According to r2SCAN+rVV10 and r2SCAN, TeO2 [Pnma] has an electron Fröhlich parameter αe of 1.89, an electron polaron binding energy Ep of 101 meV, a polaronic electron mass of 0.61 m₀, a Fröhlich α (holes) of 4.57, a polaron binding energy for holes of 254 meV and an average LO phonon energy of 54 meV.
At the r2SCAN + spin-orbit coupling level, Sr2YSbO6 [Fm-3m] shows a spin-orbit split-off energy of 0.018 eV, an energy separation of the spin-split valence bands of 0.00 meV, a valence-band linear Rashba/Dresselhaus spin-splitting coefficient of 0.00 eV Å, a conduction-band spin splitting Δc of 0.00 meV and a spin-splitting coefficient α for conduction electrons of 0.00 eV Å.
According to r2SCAN, MgTa3S6 [P6322] has a G of 52.9 GPa, a Young modulus of 130 GPa, a ν of 0.23, a calculated density of 6.73 g/cm3, a bulk modulus −V(∂P/∂V) of 74.9 GPa and a universal anisotropy index A^U of 0.92.
At the DD-r2SCANH level, La2MoWN6 [R3] shows a calculated direct gap Eg,dir of 2.114 eV and a median energy of optical excitations of 4.487 eV.
At the PBEsol level, Cs5AuO2Se [P4/mmm] (remark: doubtful) shows a conduction-band effective mass of 0.95 m₀.
According to r2SCAN, alpha-NiMoO4 ((100) plane strained biaxially by +0.8%) (remark: doubtful) has a harmonic mean of the directional hole effective masses of 4.111 m₀.
At the r2SCAN+rVV10 and r2SCAN level, ordered InAs0.25P0.75 [Amm2] (remark: signs depend on the cell's orientation) shows a piezoelectric coefficient d15 of -0.2 pC/N, a piezoelectric coefficient d24 of 0.2 pC/N, a piezoelectric coefficient d31 of -0.1 pC/N, a piezoelectric coefficient d32 of 0.1 pC/N and a piezoelectric coefficient d33 of 0.0 pC/N.
At the r2SCAN+rVV10 level, R-3m Pt3Te4(0001) on I-42d ZnSnAs2(110) (remark: this method failed a lab check: work of separation) shows a W_sep of 0.48 J/m^2.
According to r2SCAN+rVV10 with HSE06 band edges, Si vacancy in orthorhombic SiAs2 [Pbam] (site 4h at 0.19 0.76 0.5) (remark: further charges may be stable) has a (0/−) level relative to the valence band maximum of 0.30 eV, a (0/−) level's depth below the conduction band minimum of 1.20 eV, a (−/2−) level relative to the valence band maximum of 0.96 eV and a (−/2−) level's depth below the conduction band minimum of 0.54 eV.
At the r2SCAN level, YMo2SbO9 [C2/c] shows an electron effective mass at 11° from [10−1] of 1.9 m₀, an effective electron mass in the b direction of 3.4 m₀ and an electron effective mass at 2° from [101] of 3.4 m₀.
According to r2SCAN, HfCrGe [P-62m] has a stiffness coefficient c11 of 267 GPa, a stiffness coefficient c12 of 69.8 GPa, a stiffness coefficient c13 of 91.2 GPa, a stiffness coefficient c33 of 191 GPa and a stiffness coefficient c44 of 115 GPa.
At the r2SCAN level, Sc3Mg3Ag2 [Pmmm] shows an average volume of scandium atoms by Bader partitioning of 14.5 Å³, an average volume of magnesium atoms by Bader partitioning of 13.2 Å³ and an average volume of silver atoms by Bader partitioning of 37.8 Å³.
According to r2SCAN+rVV10, CoMnB [Fmmm] has a total magnetic moment per atom of 1.04 μB per atom.
At the r2SCAN level, a (001)-oriented Ti4PtAuC3 surface [P21/m] (slab: large) shows a F adsorption energy (r2SCAN) of 0.32 eV.
According to r2SCAN, CuZnRhF6 [P42nm] has a ratio of bulk to shear moduli (K/G) of 4.35, a longitudinal sound velocity vL of 5.22 km s⁻¹, a shear sound velocity of 2.19 km s⁻¹, a Debye sound velocity vD of 2.48 km s⁻¹, a θD of 322 K and a minimum lattice thermal conductivity κ_min of 1.0 W m-1 K-1.
According to r2SCAN, AgAlCr4S8 [F-43m] has a mean Bader charge on silver atoms of 0.46 e, a mean Bader charge on aluminum atoms of 2.33 e, a mean Bader charge on chromium atoms of 1.41 e and a mean Bader charge on sulfur atoms of -1.05 e.
At the r2SCAN+rVV10 level, RbTlZn2Cl8 [P-1] shows an average volume of rubidium atoms by Bader partitioning of 28.1 Å³, an average volume of thallium atoms by Bader partitioning of 18.7 Å³, an average volume of zinc atoms by Bader partitioning of 12.4 Å³ and an average volume of chlorine atoms by Bader partitioning of 31.4 Å³.
At the r2SCAN+rVV10 level, ScTe [Fm-3m] shows a total magnetic moment per atom of 0.00 μB per atom.
At the r2SCAN+rVV10 with HSE06 band edges level, trigonal PtS2 (0001)/rhombohedral RbSmO2 (0001) (remark: 4f levels left out) shows a valence band discontinuity ΔEv (positive if higher in PtS2) of -0.20 eV and a conduction band discontinuity ΔEc (positive if higher in PtS2) of -3.89 eV.
At the r2SCAN level, InTa2Se2S2 [Imm2] shows a bulk modulus B0 of 49 GPa.
At the r2SCAN level, Li2PdP2O7 [Imma] shows a vibrational Helmholtz free energy at 50 K of 92 meV atom⁻¹, a vibrational Helmholtz free energy at 100 K of 91 meV atom⁻¹, a vibrational Helmholtz free energy at 200 K of 84 meV atom⁻¹, a vibrational Helmholtz free energy at 298 K of 71 meV atom⁻¹, a vibrational Helmholtz free energy at 600 K of 0.0 meV atom⁻¹ and a vibrational Helmholtz free energy at 1000 K of -145 meV atom⁻¹.
According to r2SCAN, Hf3Nb2Sn3 [P63/mcm] has a shortest Nb–Nb bond length of 2.79 Å and a Hf–Sn nearest-neighbor distance of 2.87 Å.
According to r2SCAN+U, Sr6Ca2CuCo7O24 [P1] has a m(Cu) of -0.57 μ_B.
At the r2SCAN+rVV10 with HSE06 band edges level, MoSTe on Mo0.75W0.25S2 (remark: this method failed a lab check: barrier for holes) shows a valence band discontinuity ΔEv (positive if higher in Mo0.75W0.25S2) of -1.35 eV.
According to r2SCAN+rVV10, SrB2O(OH)6·2H2O [P-1] has a H–O nearest-neighbor distance of 0.97 Å, a B–O nearest-neighbor distance of 1.44 Å and a Sr–O nearest-neighbor distance of 2.48 Å.
According to r2SCAN, Nb2MnRh3 [Cmmm] has an interband contribution to ε2 at 3 eV of 26 and an interband contribution to ε2 at 5 eV of 11.
At the r2SCAN level, Ca3Ni6IrB2 [R-3m] shows an average volume of calcium atoms by Bader partitioning of 12.4 Å³, an average volume of nickel atoms by Bader partitioning of 14.0 Å³, an average volume of iridium atoms by Bader partitioning of 24.4 Å³ and an average volume of boron atoms by Bader partitioning of 8.0 Å³.
At the HSE06 level, oxygen-site carbon in non-crystalline Hf2Si2N2O5 (avg. over sites) (remark: this method failed its lab check in oxides; a learned potential made the glass) shows a (0/2−) level relative to the valence band maximum of 2.33 eV, a (0/2−) level's depth below the conduction band minimum of 2.06 eV, a (2+/−) level relative to the valence band maximum of 2.04 eV, a (2+/−) level's depth below the conduction band minimum of 2.34 eV, a (+/2−) level relative to the valence band maximum of 2.25 eV and a (+/2−) level's depth below the conduction band minimum of 2.14 eV.
At the HSE06 + spin-orbit coupling level, electron transport in Nb2O3 [C2/c] shows a maximum power factor divided by relaxation time at 300 K of 0.032 ×10¹⁰ W/(m K² s), a maximum power factor divided by relaxation time at 600 K of 0.61 ×10¹⁰ W/(m K² s) and a maximum power factor divided by relaxation time at 900 K of 1.6 ×10¹⁰ W/(m K² s).
At the PET-OMat-S (machine-learned potential) level, ScWO4 [Cmmm] (remark: doubtful: it relaxed to a cell whose proportions differ from the given one's by over 8%) shows a lowest optical-branch frequency at the BZ center (negative for an imaginary mode) of 99.10 cm⁻¹.
At the r2SCAN+rVV10 level, SrCaMgBi2 [Cmc21] (temp. 600 K) shows an intragranular κ_lat along the a axis (grain size 100 nm) of 0.81 W m-1 K-1, a phonon thermal conductivity in the b direction inside one 100 nm grain of 0.55 W m-1 K-1 and a κL along c in a single 100 nm grain of 0.45 W m-1 K-1.
At the r2SCAN level, In2NP [P3m1] (+0.75% biaxial strain in the (0001) plane) shows a lowest optical-branch frequency at the BZ center (negative for an imaginary mode) of 43.22 cm⁻¹.